Calculated properties

According to r²SCAN, Pr4S5F2 (C2/m) (remark: 4f moments left out) has a total spin moment per formula unit of 0.00 μB.